First-principles data

| Compound | Symmetry | Method | Result |
|---|---|---|---|
| K5V3Cl12 | P-62m, No. 189 | r2SCAN+U+rVV10 | energy above hull 15 meV/atom; states at Fermi level 0.36 per eV per atom; unenhanced Sommerfeld coefficient 17.2 mJ/(mol K²); density 2.53 g/cm³ |
| Ba4Al3Sn | Pmm2, No. 25 | r²SCAN | energy above hull 105 meV/atom; cohesive energy 3.15 eV/atom; states at Fermi level 0.56 per eV per atom; unenhanced Sommerfeld coefficient 10.56 mJ/(mol K²); density 4.00 g/cm³; formation energy with spin-orbit coupling -0.375 eV/atom |
| Sr2Pd6AsTe | Pmmn, No. 59 | r²SCAN | energy above hull 82 meV/atom; cohesive energy 4.05 eV/atom; states at Fermi level 0.34 per eV per atom; unenhanced Sommerfeld coefficient 8.1 mJ/(mol K²); density 7.84 g/cm³; formation energy with spin-orbit coupling -0.705 eV/atom |
| MoAl | P4/nmm, No. 129 | r²SCAN | energy above hull 67 meV/atom; cohesive energy 4.86 eV/atom; states at Fermi level 0.43 per eV per atom; unenhanced Sommerfeld coefficient 2.00 mJ/(mol K²); density 6.70 g/cm³ |